r2SCAN+rVV10 predicts that Cs2ZnTiSe4 in Fddd has a field gradient Vzz (Se) of 12.3 ×10²¹ V/m² and a field gradient's asymmetry (Se) of 0.17.
r2SCAN predicts that Y2ScAgC in P4/mmm has a field gradient Vzz (Y) of -21.0 ×10²¹ V/m², a field gradient's asymmetry (Y) of 0.10, a field gradient Vzz (Sc) of -14.6 ×10²¹ V/m², a field gradient's asymmetry (Sc) of 0.00, a quadrupole coupling size (Sc) of 77.8 MHz and a highest NQR line (Sc) of 16.7 MHz.
r2SCAN gives BaMg5Si2 in Immm a field gradient Vzz (Ba) of 6.72 ×10²¹ V/m², a field gradient's asymmetry (Ba) of 0.32, a quadrupole coupling size (Ba) of 38.3 MHz, a highest NQR line (Ba) of 19.5 MHz, a field gradient Vzz (Si) of 0.77 ×10²¹ V/m² and a field gradient's asymmetry (Si) of 0.97.
r2SCAN gives ThRh2Ga in P6_3/mmc a field gradient Vzz (Ga) of 8.02 ×10²¹ V/m², a field gradient's asymmetry (Ga) of 0.00, a quadrupole coupling size (Ga) of 33.2 MHz and a highest NQR line (Ga) of 16.6 MHz.